Simulation summary

Q: What does r²SCAN give for AgCd$_{2}$InS$_{4}$ in No. 8?
A: The shear modulus μ is 16 GPa and the elastic modulus (E) is 43 GPa.

Q: What does r²SCAN give for Y$_{2}$ZrGe$_{2}$ in No. 127?
A: The electric field gradient V$_{zz}$ at Ge is 9.84 ×10²¹ V/m², the EFG asymmetry parameter η at the Ge site is 0.30, the magnitude of e²qQ/h at the Ge site is 46.6 MHz and the highest Ge NQR frequency is 7.72 MHz.

Q: What does r2SCAN+U give for Bi$_{3}$CoO$_{7}$ in No. 40?
A: The total (electronic + ionic) dielectric constant is 25.5.

Task: estimate the MACE-MPA-0 (machine-learned potential) result for Ag$_{2}$CuAsS$_{4}$ in No. 121.
Answer: wavenumber of the lowest-lying optical phonon at the Brillouin zone centre (negative if imaginary) 46.28 cm-1

Q: What does r²SCAN give for Y$_{5}$GaSe$_{4}$ in No. 87?
A: The lightness (L*) is 64, the a* coordinate in CIELAB color space is 3, the b* (CIELAB color) is 2 and the metric chroma C*$_{ab}$ is 4.

Task: estimate the BEEF-vdW result for Ti$_{3}$Mo$_{2}$Si$_{3}$C$_{8}$ in No. 156.
Answer: volume per atom 12.1 Å^3/atom

Q: What does r²SCAN give for the 121Sb Mössbauer parameters of YNi$_{2}$Sb in No. 194?
A: The Sb Mössbauer shift δ (w.r.t. InSb) is 2.96 mm/s, the quadrupole coupling eQV_zz at the Sb site is -1.74 mm/s, the electric field gradient V$_{zz}$ at Sb is 3.97 ×10²¹ V/m² and the EFG asymmetry parameter η at the Sb site is 0.00.

Q: What does PBEsol give for W$_{2}$IrRh in No. 139?
A: The heat of formation is -0.25 eV per atom.

Q: What does r²SCAN give for KBPO$_{4}$F in No. 9 (at 600 K)?
A: The lattice thermal conductivity (κ$_{l}$) along [100] is 2.5 W/mK, the κ$_{lat}$ (b axis) is 2.4 W/mK and the LTC along the c-axis is 0.65 W/mK.

Task: estimate the r²SCAN result for MnHf$_{4}$N$_{5}$ in No. 87.
Answer: elastic tensor component C$_{16}$ 16.7 GPa

Task: estimate the HSE06+SOC result for Ge/Si0.375Ge0.625 on Si(001).
Answer: CBO (Si$_{0.375}$Ge$_{0.625}$ relative to Ge) -0.169 eV, VBO (Ge relative to Si$_{0.375}$Ge$_{0.625}$) 0.406 eV, theoretical bandgap of Ge 0.455 eV and theoretical bandgap of Si$_{0.375}$Ge$_{0.625}$ 0.693 eV

Q: What does r²SCAN give for Al2IrO5 in P21/c?
A: The volumetric mass density is 7.31 g/cc, the formation energy with respect to competing phases is 26 meV atom⁻¹, the energy of cohesion is 5.96 eV per atom and the D(E$_{F}$) is 0.20 per eV per atom.

Q: What does HSE06 give for Sr$_{3}$Ni$_{2}$O$_{5}$ in No. 71?
A: The optical dielectric constant is 4.38, the refractive index is 2.09, the birefringence is 0.172, the reflectance R (hν < E$_{g}$) is 0.125 and the electronic dipole polarizability is 17.1 Å³ per formula unit.

Task: estimate the SCAN result for MnAu$_{5}$ in No. 59 (spins ferromagnetic).
Answer: total magnetic moment per atom 0.75 Bohr magnetons per atom

Task: estimate the r²SCAN result for Y2MnZnC in P4/mmm.
Answer: lightness (L*) 75, a* coordinate in CIELAB color space -1, b* (CIELAB color) 3 and metric chroma C*$_{ab}$ 3

Task: estimate the r2SCAN shifted to the HSE06 gap result for Sn2PtOsNb2 in I-42d, tetragonal.
Answer: theoretical onset energy in excess of the band gap E$_{g}$ 0.67 eV, direct absorption edge (α = 10 μm⁻¹) 1.84 eV, absorption coefficient at 589 nm from direct transitions 30 per μm and theoretical maximum power conversion efficiency of a 0.5 μm thick solar cell from direct absorption 16.1 %

Q: What does r2SCAN+rVV10 give for Cu6I5Cl in P3m1?
A: The energy above hull (E$_{hull}$) is 39 meV atom⁻¹, the energy of cohesion is 3.01 eV per atom, the volumetric mass density is 5.83 g/cc and the heat of formation with spin-orbit effects included is -0.216 eV per atom.

Q: What does r²SCAN give for the (001) surface of B19 TiPt in Pmma (ending in Pt over Ti)?
A: The Ti magnetic moment (topmost sites, within atomic spheres) is 1.04 μB.

Q: What does r²SCAN give for Sc$_{2}$W$_{2}$C$_{3}$ in No. 12?
A: The bulk modulus K is 177 GPa.

Task: estimate the r²SCAN result for Cu10Mn2Sb4S13 in I-42m.
Answer: electron DOS mass m$_{de}$ 0.95 m₀, CB effective density of states at 300 K 2.3e+19 cm⁻³, energy distance to the next-lowest conduction band with the same spin orientation 0.18 eV, m$_{h}$* 2.0 m₀, m*$_{DOS}$,h 2.6 m₀ and N$_{v}$ at 300 K 1.1e+20 cm⁻³

Q: What does r2SCAN+rVV10 with HSE06 band edges give for P4/nmm SrHCl (001) on Pnma LaAsTe (001)?
A: The VBO (SrHCl relative to LaAsTe) is -2.79 eV and the CBO (SrHCl relative to LaAsTe) is 1.80 eV.

Q: What does r²SCAN give for Mg$_{6}$PtIn in No. 166?
A: The interband contribution to ε$_{2}$ at 0.5 eV is 67, the interband contribution to ε$_{2}$ at 0.75 eV is 46, the interband contribution to ε$_{2}$ at 1 eV is 34, the interband contribution to ε$_{2}$ at 1.25 eV is 32, the interband contribution to ε$_{2}$ at 1.5 eV is 49 and the interband contribution to ε$_{2}$ at 2 eV is 25.

Q: What does r2SCAN shifted to the HSE06 gap give for RbNaPbF$_{6}$ in No. 149?
A: The direct absorption edge (α = 1 μm⁻¹) is 6.06 eV, the theoretical onset energy in excess of the band gap E$_{g}$ is 0.22 eV, the direct absorption edge (α = 10 μm⁻¹) is 6.29 eV, the absorption coefficient at 589 nm from direct transitions is 0.00 per μm and the theoretical maximum power conversion efficiency of a 0.5 μm thick solar cell from direct absorption is 0.0 %.

Task: estimate the PBEsol result for AuCoSe$_{2}$ in No. 194.
Answer: wavenumber of the lowest-lying optical phonon at the Brillouin zone centre (negative if imaginary) 25.92 cm-1